Computed values

| Compound | Symmetry | Case | Method | Remark | Result |
|---|---|---|---|---|---|
| CrLuO3 | Pnma | - | r2SCAN+U | - | n-type DOS effective mass 4.4 m₀; electron effective density of states (Nc) at 300 K 2.3e+20 cm^-3; energy separation to the next conduction band of the same spin 0.00 eV; hole eff. mass 4.2 m₀; valence band DOS mass 10 m₀; effective density of states in the valence band at 300 K 7.9e+20 cm^-3 |
| IrSbS4 | C2/m | electrons | r2SCAN + SOC | The undoped crystal's own electrons and holes change the coefficient by 10 μV/K or more up to 10¹⁸ per cm³ at 900 K, and the second set's often at heavier doping and lower temperature too. Those values hang on the gap, and on giving electrons and holes the same relaxation time. r2SCAN usually makes a gap too narrow. HSE06 gives these bands a gap of 1.78 eV | thermopower at 900 K for a doping level of 1e+18 cm⁻³ -612 uV/K; thermopower at 900 K for a doping level of 1e+19 cm⁻³ -554 uV/K; thermopower at 900 K for a doping level of 1e+20 cm⁻³ -360 uV/K; thermopower at 900 K for a doping level of 1e+21 cm⁻³ -179 uV/K |
| Ca3Cs4I10 | I4/mmm | - | an estimate of Ce³⁺'s light (r2SCAN+U ΔSCF and a learned potential's force constants, scaled to measurement) | - | estimated Ce³⁺ 5d→4f emission energy 2.96 eV |
| Si2TeS3 | C2 | - | HSE | - | computed minimum direct band gap 3.05 eV; computed band-gap energy (incl. SOC) 2.87 eV |